formula & symmetry & case & functional & remark & work function [eV] & experiment \\
\hline
PtBaSi & P2_13 & (111) slab, a half-occupied layer of Ba termination above Si & r²SCAN & - & 3.1 & - \\
Zn5ScCa4 & P4/mmm & (001) slab, Zn termination above Ca and Zn & r²SCAN & - & 3.8 & - \\
Ni5Fe & Cmmm & (001) slab, FeNi2 termination above 3 Ni & r²SCAN & - & 4.8 & - \\
La2W2Si2C & C2/m & (20-1) surface, ending in C over La & r²SCAN & - & 3.1 & - \\
YScNi2Al & Imm2 & (101) surface, ending in Al over Sc & r²SCAN & - & 3.9 & - \\
hcp Co & P63/mmc & (10-11) surface, ending in Co over Co & r²SCAN & - & 4.7 & Co (P63/mmc): work function 5 eV (approximate mid-value of reported values) \\
Nb2FeS6 & - & 2D sheet & r2SCAN+rVV10 & - & 5.6 & - \\
LiMg4Cd2Ga & I4/mcm & (301) surface & r²SCAN & - & 3.8 & - \\
UAuRbSe3 & Cmcm & (011) slab, Au termination above Se & r2SCAN+rVV10 & - & 4.7 & - \\
WNbS3Se & - & neutral antisite S on the Se sublattice (SSe) in a sheet, 36-atom cell & rMS-RPBEl & doubtful & 5.8 & - \\
RhZr & Cmcm & (021) slab, RhZr termination above Zr & r²SCAN & - & 3.6 & - \\
Sn6CuLa2 & Amm2 & (110) slab & r²SCAN & - & 3.7 & - \\
PtRuTa2 & C2/m & (001) slab, 4.8 Å film & r²SCAN & - & 4.9 & - \\
WTaB & Cmcm & (130) slab & r²SCAN & - & 4.1 & - \\
ZrCoIrIn & F-43m & (111) surface, ending in Co over In & r²SCAN & - & 3.8 & - \\
CdHgTeSe & R3m & (0001) slab, a half-occupied layer of Hg termination above Te & r2SCAN+rVV10 & - & 5.5 & - \\
fluorite-type platinum dialuminide & Fm-3m & (111) slab, Al termination above Pt & r²SCAN & - & 4.2 & - \\
ZnCuBa2 & P6_3/mmc & (10-10) slab, 11.6 Å film & r²SCAN & doubtful: the k-mesh, or the interpolation on it, may be too coarse & 2.6 & - \\
CrV3Nb2 & R-3m & (0001) slab, Nb termination above Cr & r²SCAN & - & 3.7 & - \\
BaZnAlSi2 & I-4m2 & (100) surface, 8.9 Å film & GGA-PBEsol & - & 3.5 & - \\
Al3Ni2La5 & Cmcm & (100) slab, La termination above Al & r²SCAN & - & 2.5 & - \\
Ba2Cu2FeF12 & P-1 & (010) surface, ending in F over F and BaCuF & r²SCAN & - & 7.1 & - \\
C15 Ir2Sr & - & (311) slab, Ir termination above Sr & r²SCAN & - & 3.7 & - \\
C36 Zn2Hf & - & (0001) slab, 3 Zn termination above Hf and Zn & r²SCAN & - & 4.7 & - \\
CaF2-type Ga2Pt & - & (100) slab, 2 Ga termination above Pt & r²SCAN & - & 3.8 & - \\
ZrPdSb & Pnma & (001) surface, ending in Pd over Sb & r²SCAN & - & 4.2 & - \\
NbYSi & P4/nmm & (100) slab, 11.9 Å film & HSE & - & 3.8 & - \\
Mg2Au3Zn & P4/mmm & (100) surface, ending in half a plane of Mg2Zn over 3 Au & r²SCAN & - & 3.6 & - \\
RhMn8 & I4/mmm & (101) slab & r²SCAN & - & 3.7 & - \\
Ga2CuAu3 & Pmmn & (001) slab, 10.8 Å film & GAM & - & 4.3 & - \\
Zn5Sc6Si & Cmmm & (010) slab, 21.0 Å film & HISS & - & 4.1 & - \\
Mn2Cr2Mo & I4/mmm & (114) slab & r2SCAN+rVV10 & - & 4.1 & - \\